{"compound": "Mg2Ga", "space_group": "P63/mmc, no. 194", "system": "Li substituting for Mg, 1/36 substitution", "method": "GGA-PBEsol", "density of electronic states g(E) within roughly 0.4 eV on either side of the Fermi level [states/eV per atom]": 0.406}
{"compound": "indium bismuthide", "space_group": "P63/m, no. 176", "method": "r2SCAN+rVV10", "Im ε_inter at ħω = 3 eV": 10, "Im ε_inter at ħω = 5 eV": 3.4}
{"compound": "Pb7SnSe8", "space_group": "Fm-3m", "system": "+1% biaxial strain in the (001) plane", "method": "rSCAN", "energy relative to the unstrained structure [meV atom⁻¹]": 2.439, "average in-plane stress (tensile positive) [GPa]": 1.351}
{"compound": "ordered MgZr0.5Ti0.5", "space_group": "P4mm, no. 99", "method": "r²SCAN", "magnetic polarization J [T]": 0.015, "DOS spin polarization at EF [%]": 18}
{"compound": "Yb2Ti2O7", "space_group": "Fd-3m", "method": "HSE06", "modulus of elasticity in shear (isotropic) [GPa]": 114, "tensile modulus (isotropic) [GPa]": 289, "isotropic transverse contraction ratio": 0.271, "C11 [GPa]": 381, "C12 [GPa]": 126, "C13 [GPa]": 126}
{"compound": "LaPt2SnP", "space_group": "P4/nmm", "method": "r²SCAN", "volume [Å^3/atom]": 20.5}
{"compound": "Ge28.6Zn4.5Si1.7O65.2 glass", "method": "r2SCAN with HSE06's shift", "remark": "a learned potential made the glass", "calculated Tauc optical gap [eV]": 4.441, "index of refraction (n) for 633 nm light": 1.686}
{"compound": "amorphous Zr58Hf27La15 oxide", "method": "r2SCAN+rVV10", "remark": "a learned potential made the glass; this method failed its lab check; its conductivities tend to be low", "thermal conductivity (Allen-Feldman, 100 K) [W/(m K)]": 0.442, "thermal conductivity (Allen-Feldman, 150 K) [W/(m K)]": 0.621, "thermal conductivity (Allen-Feldman, 200 K) [W/(m K)]": 0.750, "thermal conductivity (Allen-Feldman, 250 K) [W/(m K)]": 0.840, "thermal conductivity (Allen-Feldman, 400 K) [W/(m K)]": 0.978, "thermal conductivity (Allen-Feldman, 500 K) [W/(m K)]": 1.02}
{"compound": "PdCr2O6", "space_group": "Pnnm, no. 58", "system": "T = 600 K", "method": "r2SCAN+U", "phonon frequency below which 50% of the heat is carried [cm⁻¹]": 93, "phonon frequency below which 90% of the heat is carried [cm⁻¹]": 238}
{"compound": "PbBi2S4", "space_group": "R-3m, no. 166", "system": "-3% biaxial strain in (0001), no Poisson relaxation", "method": "rev-vdW-DF2", "calculated direct gap Eg,dir [eV]": 0.610}
{"compound": "CaPbCdCl6", "space_group": "P-31c", "method": "r2SCAN+rVV10", "CBM effective mass [m₀]": 0.87}
{"compound": "Sn(SO4)2·2H2O", "space_group": "P21/c, no. 14", "method": "r2SCAN+rVV10", "square root of the a-axis mean-square displacement of S at 298 K [Å]": 0.093, "root-mean-square displacement of sulfur atoms along b at 298 K [Å]": 0.117, "u_rms,∥c(S, 298 K) [Å]": 0.092, "square root of the a-axis mean-square displacement of O at 298 K [Å]": 0.120, "root-mean-square displacement of oxygen atoms along b at 298 K [Å]": 0.140, "u_rms,∥c(O, 298 K) [Å]": 0.128}
{"compound": "Ca3Al2As4", "space_group": "C2/c, no. 15", "system": "-1.2% (010) biaxial strain", "method": "HSE06", "wavenumber of the lowest-lying optical phonon at the Brillouin zone centre (negative if imaginary) [cm⁻¹]": 80.52}
{"compound": "indium(III) nitride", "space_group": "F-43m, no. 216", "system": "[111] axis strained uniaxially by -1.2%", "method": "HSE06", "calculated direct gap Eg,dir [eV]": 0.463, "observed": "unstrained InN (zincblende, F-43m): band gap 0.61 eV (direct)"}
{"compound": "IrGe4", "space_group": "P3121, no. 152", "system": "Bi substituting for Ge (site 2 of 3), 1/24 substitution", "method": "HSE06", "ΔE_sub [eV]": 0.69}
{"compound": "CuMn2(PO4)3", "space_group": "P-1, no. 2", "method": "r2SCAN+U", "hole effective density of states (Nv) at 300 K [cm⁻³]": 7.6e+20, "spacing between the uppermost valence band and the next one of like spin [eV]": 0.09, "energy spacing ΔE between the α- and β-spin valence-band tops [eV]": 0.48}
{"compound": "CdSnS3", "space_group": "R-3, no. 148", "method": "r2SCANh", "calculated band gap [eV]": 1.57}
{"compound": "rhenium ditelluride", "space_group": "P-1, no. 2", "method": "r2SCAN+rVV10", "stiffness matrix element C44 [GPa]": 4.6, "stiffness matrix element C55 [GPa]": 15.4, "stiffness matrix element C66 [GPa]": 63.5, "stiffness matrix element C14 [GPa]": -1.6, "stiffness matrix element C15 [GPa]": 0.4, "stiffness matrix element C16 [GPa]": -2.8}
{"compound": "rutile-type tantalum dioxide(110) slab", "system": "terminated by O over Ta2O2", "method": "r²SCAN", "E_surf [J/m²]": 1.27}
{"compound": "ScInSnBr6", "space_group": "P312, no. 149", "method": "r2SCAN+rVV10", "ab-plane effective electron mass [m₀]": 10, "electron effective mass along the c axis [m₀]": 2.7}
{"compound": "orthorhombic MgB12C2", "system": "electron transport", "method": "r2SCAN with spin–orbit coupling", "highest power factor normalised by the relaxation time at 300 K [×10¹⁰ W/(m K² s)]": 16, "highest power factor normalised by the relaxation time at 600 K [×10¹⁰ W/(m K² s)]": 36, "highest power factor normalised by the relaxation time at 900 K [×10¹⁰ W/(m K² s)]": 53}
{"compound": "SrAu4Ga8Si", "space_group": "P4mm, no. 99", "method": "r²SCAN", "enthalpy of formation [eV/atom]": -0.34}
{"compound": "Nb6Cr", "space_group": "C2/m, no. 12", "system": "+3% biaxial strain in (010), no Poisson relaxation", "method": "r²SCAN", "nearest-neighbor distance averaged over all atoms [Å]": 2.773, "shortest Nb–X distance (X in the first shell) [Å]": 2.731, "largest Nb–ligand distance in the first coordination shell [Å]": 3.506}
{"compound": "hafnium dioxide", "space_group": "Pca21, no. 29", "system": "Ta substituting for Hf", "method": "PBE0", "remark": "some electrons of Ta_Hf(-3) may be the host's own; some electrons of Ta_Hf(-4) may be the host's own", "ε(-4/-3) − Ev [eV]": 5.92}
{"compound": "Mg3Ir3Ga2B", "space_group": "P-62m, no. 189", "method": "r²SCAN", "shear modulus [GPa]": 68.8, "modulus of elasticity [GPa]": 179, "Poisson ratio (ν)": 0.30, "ρ_calc [g cm⁻³]": 10.6, "incompressibility K [GPa]": 148, "universal anisotropy index A^U": 0.29}
{"compound": "La6Ag5Au", "space_group": "Cmmm, no. 65", "method": "r²SCAN", "Im ε_inter at ħω = 3 eV": 6.2, "Im ε_inter at ħω = 5 eV": 5.2}
{"compound": "niobia", "space_group": "P1, no. 1", "method": "r²SCAN", "bulk/shear modulus ratio": 2.39, "longitudinal wave velocity [km/s]": 7.42, "speed of sound (transverse waves) [km/s]": 3.85, "average sound velocity [km/s]": 4.31, "TD [K]": 530, "theoretical minimum κL [W/(m K)]": 1.4}
{"compound": "Rb5YbO4", "space_group": "Pmmn", "method": "HSE06", "calculated lowest direct bandgap [eV]": 3.02}
{"compound": "K2PdF3Cl", "space_group": "Amm2", "method": "r²SCAN", "remark": "doubtful", "CBM effective mass [m₀]": 1.69}
{"compound": "ordered ScHf0.5Zr0.5N2", "space_group": "P2/m, no. 10", "method": "r²SCAN", "number of electrons in occupied 2p states per N atom": 4.2, "nitrogen 2p band centre (filled states only, Fermi level at zero) [eV]": -4.87}
{"compound": "perovskite cesium calcium hydride", "space_group": "Pm-3m, no. 221", "method": "r²SCAN", "electron polaron coupling constant α": 1.55, "Eb (electron polaron) [meV]": 162, "polaron effective mass m*p (electron) [m₀]": 0.64, "αh": 2.36, "polaron binding energy Ep (holes) [meV]": 250, "effective mass of the hole polaron [m₀]": 1.8}
{"compound": "pyrochlore Tl2Pt2O7", "method": "r²SCAN", "Tl-site Vzz [×10²¹ V/m²]": -20.9, "EFG asymmetry parameter η at the Tl site": 0.00}